DFT results

With DFT-r2SCAN, we obtain for diffusion of interstitial Zr in zinc-blende boron nitride [F-43m] (charge state +2) an E<sub>m</sub> (3D) of 3.68 eV.
With DFT-r2SCAN, we obtain for CaLaMg [P4/nmm] a bare conduction-electron plasma energy E<sub>p</sub> of 3.19 eV, an energy of the lowest plasmon mode of 9.87 eV, a LSPR quality factor −ε′/ε″ (λ = 633 nm) of 0.85, an opaque-surface solar absorptance α<sub>sol</sub> of 32 %, a T<sub>vis</sub> of a 10 nm film of 37 % and a spectral width of the hyperbolic regime of 0.00 eV.
Calculations on AgZr<sub>2</sub>Sc<sub>3</sub> [P4/mmm] with DFT-r2SCAN yield a density of states at the Fermi level of 1.10 per eV per atom.
With DFT-r2SCAN, we obtain for the (010) surface of Cu2MnGeS4 [Pmn21] (ending in 2 S over 2 Cu) a magnetic moment within the atomic spheres of the uppermost Mn atoms of 4.16 μ_B.
With DFT-r2SCAN, we obtain for BiAu<sub>3</sub>Sb [P-1] a PDOS(E<sub>F</sub>) of gold 5d orbitals per eV per atom of Au of 0.095, a PDOS(E<sub>F</sub>) of bismuth 6s orbitals per eV per atom of Bi of 0.018, a PDOS(E<sub>F</sub>) of bismuth 6p orbitals per eV per atom of Bi of 0.53, a PDOS(E<sub>F</sub>) of antimony 5s orbitals per eV per atom of Sb of 0.043 and a PDOS(E<sub>F</sub>) of antimony 5p orbitals per eV per atom of Sb of 0.50.
Calculations on the (100) surface of CdRh2O4 [Fd-3m] (ending in half a plane of Cd over 2 O, from the bulk band edges) with DFT-HSE06 yield a VBM depth below vacuum of 5.4 eV.
Calculations on 1T-chromium diselenide with r²SCAN+rVV10 (remark: without LO-TO splitting) yield a highest Γ-point phonon frequency of 261 1/cm.
With DFT-r2SCAN, we obtain for Ni<sub>3</sub>FeP<sub>2</sub> [Ibam] an average QTAIM atomic volume of Fe of 9.1 Å^3, an average QTAIM atomic volume of Ni of 10.4 Å^3 and an average QTAIM atomic volume of P of 13.3 Å^3.
With DFT-r2SCAN, we obtain for Rh<sub>2</sub>NiNa<sub>2</sub>Se<sub>6</sub> [C2/m] a m<sub>h</sub>* (3° from a) of 2.7 m_0, a hole mass along the b-axis of 3.4 m_0 and an effective hole mass along a direction tilted 3° from the normal to the a–b plane of 13 m_0.
Calculations on a neutral vacant O site (site 2 of 2) in Hf<sub>4</sub>O [R-3] (30-atom cell, O-rich) with BEEF-vdW (remark: doubtful: it includes the strain energy of another functional's geometry) yield a formation energy E<sub>f</sub> of 5.5 eV.
Calculations on CaPb3 on AlN(10-10) with r²SCAN with HSE06 band edges (remark: this method failed its lab check) yield an n-type barrier height of 2.92 eV and a p-type barrier height of 2.69 eV.
Calculations on Co<sub>2</sub>ZrSiB [I4mm] with DFT-r2SCAN yield a C<sub>abs</sub>/V of a small sphere in water (400–700 nm) of 17 μm²/μm³ and a C<sub>abs</sub>/V of a small sphere in water (700–1350 nm) of 5.2 μm²/μm³.
Calculations on IrGe<sub>4</sub> [P3<sub>1</sub>21] with DFT-r2SCAN yield an average volume per atom of 18 Å³/atom.
Measurements on MnCl2 (R-3m) find a highest zone-centre phonon of 234.5 cm⁻¹ (298 K, A1g mode, Raman). Calculations on CdCl2-type manganese dichloride with r²SCAN+U+rVV10 (remark: without LO-TO splitting) yield a highest Γ-point phonon frequency of 256 1/cm.
With r²SCAN+D4, we obtain for HgLi<sub>2</sub>Br<sub>4</sub> [I-42m] a lowest Γ-point phonon frequency excluding acoustic modes (imaginary reported as negative) of 44.32 1/cm, a one-third of the trace of the high-frequency dielectric tensor of 3.369, an orientationally averaged refractive index in the long-wavelength limit of 1.835 and a n<sub>e</sub> − n<sub>o</sub> of 0.008.
Calculations on Bi<sub>3</sub>DyCa<sub>3</sub> [Cc] with r²SCAN+rVV10 yield an average volume per atom of 31 Å³/atom.